First-principles data

KLi₂Sc₃S₆ (space group #12) | r2SCAN shifted to the HSE06 gap | n(0) 2.35 | ε∞ 5.51 | index of refraction at 589 nm 2.49 | optical birefringence (λ → ∞) 0.153 | birefringence Δn at 589 nm 0.209 | Vd 12
YScGa₂N₄ (space group #12) | GGA-PBEsol | lowest ω_opt(Γ) (< 0 if imaginary) 113.0 cm^-1 | direction-averaged optical dielectric constant 8.976 | isotropically averaged refractive index n(λ → ∞) 2.996
hexagonal WN(10-12)/orthorhombic BaTiO₃(100) Schottky contact | r2SCAN+rVV10 with HSE06 band edges (remark: this method failed a lab check: a barrier's change between two metals on one substrate) | n-type Schottky barrier height 0.417 eV | p-type Schottky barrier height 3.10 eV
Ti₃W(PO₄)₆ (space group #146), at 300 K | r²SCAN | median speed of heat-carrying phonons 1.8 km s⁻¹
KMgPuBr₆ (space group #163) | r2SCAN+rVV10 | mn* parallel to the (001) plane 32 m_0
Ca3Cu3(PO4)4 (space group P21/c) | r2SCAN+U | average Ca Bader charge 1.68 e | average Cu Bader charge 1.30 e | average P Bader charge 3.87 e | average O Bader charge -1.53 e
FeRh₂Pd (space group #166) | r²SCAN | Fe 3d contribution to N(EF) in states per eV per Fe atom 0.69 | Rh 4d contribution to N(EF) in states per eV per Rh atom 1.41 | Pd 4d contribution to N(EF) in states per eV per Pd atom 1.38
Sc₂HfN₂ (space group #71) | MACE-MPA-0 (machine-learned potential) | enthalpy of formation -1.57 eV per atom
amorphous As35Ge23In10Se32 | r2SCAN+rVV10 (remark: a learned potential made the glass) | harmonic phonon specific heat at 500 K 0.307 J g⁻¹ K⁻¹ | harmonic phonon specific heat at 600 K 0.309 J g⁻¹ K⁻¹
La2CuZn4Al3 (space group P-4m2) | r²SCAN (remark: metallic, and in good metals electrons carry most of the heat) | B/G 1.79 | longitudinal wave speed cL 4.86 km s⁻¹ | shear-wave speed cs 2.75 km s⁻¹ | average sound velocity 3.06 km s⁻¹ | Debye temp. 338 K | minimal lattice thermal conductivity (k_min) 0.79 W m⁻¹ K⁻¹
MgLaLuO4 (space group Aem2), at 4 GPa | SCAN (remark: doubtful) | hole conductivity effective mass (directional harmonic mean) 1.836 m_0
AcCoF₆ (space group #12) | r2SCAN+U shifted to the HSE06 gap | direct absorption onset at α = 1 μm⁻¹ 4.30 eV | computed onset energy in excess of the band gap Eg 0.09 eV | direct absorption onset at α = 10 μm⁻¹ 5.01 eV | direct absorption coefficient at 589 nm 0.00 per μm | ideal solar cell efficiency for a 0.5 μm thick absorber with direct absorption only 0.0 %
amorphous SiMgON (40.9 at.% Si, 2.2 at.% Mg, 2.8 at.% O and 54.1 at.% N) | r2SCAN+rVV10 (remark: a learned potential made the glass) | density ρ 2.976 g/cm3 | Young's modulus of elasticity 242.807 GPa | mean coordination of the cations 4.043 | avg. bond length 1.758 Å | ΔE_form -1.161 eV per atom
BaAlSn (space group #187) | r²SCAN | density of states at the Fermi level 0.45 per eV per atom
TlCoPaSe₃ (space group #63) | r2SCAN+rVV10 | magnetic moment on the cobalt atom 1.83 μB | magnetic moment on the protactinium atom -0.66 μB
anti-ReO3-type trisodium nitride | r2SCAN+rVV10 | real permittivity ε′ at 633 nm 2.6 | ε2 at 633 nm 3.8
lutetium digermanate (space group #2), lutetium vacancy, site 2i at 0.23 0.45 0.24 | HSE (remark: further charges may be stable) | (0/-) CTL above the VBM 1.59 eV | (0/-) CTL below the CBM 3.71 eV | (-/2-) CTL above the VBM 1.74 eV | (-/2-) CTL below the CBM 3.56 eV | (2-/3-) CTL above the VBM 2.02 eV | (2-/3-) CTL below the CBM 3.28 eV
BaPd₈P₂ (space group #12) | r²SCAN | abs. cross section per particle volume (small sphere in water, 400–700 nm) 18 μm²/μm³ | abs. cross section per particle volume (small sphere in water, 700–1350 nm) 5.5 μm²/μm³
Mn₂Ta₂O₇ (space group #12) | MGGAC (remark: not the ground state) | highest spin magnetic moment among all atomic sites 4.575 μB
amorphous Ga-In-Sn-O (cation ratio Ga:In:Sn = 50:27:23) | r2SCAN+rVV10 (remark: a learned potential made the glass) | Cahill-Watson-Pohl minimum thermal conductivity at T = 300 K 1.0 W m⁻¹ K⁻¹ | high-temperature limit of the Cahill-Pohl minimum thermal conductivity 1.1 W m⁻¹ K⁻¹ | longitudinal elastic wave speed 5.38 km s⁻¹ | shear wave speed 2.74 km s⁻¹
niobium oxydiiodide (space group #5) | G₀W₀@r2SCAN (with r2SCAN's spin-orbit coupling added) | computed smallest direct gap from G0W0 with spin-orbit coupling 1.84 eV | computed G0W0+SOC direct–fundamental gap difference 0.08 eV
SrLaZn₂ (space group #123) | r²SCAN | ρλ along the worst axis 21.7 ×10⁻¹⁶ Ω m²
Nb(100)/ML WSi₂N₄ | r2SCAN+rVV10 with HSE06 band edges (remark: the sheet didn't stay whole; this method failed a lab check: a barrier's change between two contacts, against spectra) | n-type Schottky barrier height 0.806 eV | p-type Schottky barrier height 1.888 eV
RbAgLaCl5 (space group C2/c) | r2SCAN with spin–orbit coupling | energy separation of the spin-split valence bands 0.00 meV | valence-band spin-splitting coefficient α 0.00 eV Å | spin-splitting energy ΔE (CB) 0.00 meV | linear spin-splitting coefficient of the conduction band 0.00 eV Å